Calculated properties

Compound	Symmetry	Case	Functional	Result
Pd4Cu3H3	I4mm, #107	spin-orbit: if heavy	r2SCAN with the coupling to phonons	Sommerfeld coefficient γ in r2SCAN, with any correction for spin-orbit coupling 6.75 mJ/(mol K²)
BaSn2BrF5	P4/nmm, #129	-	r2SCAN	energy above hull 0.0 meV/atom; cohesive energy 4.37 eV/atom; density 5.55 g/cm³; formation energy with spin-orbit coupling -2.774 eV/atom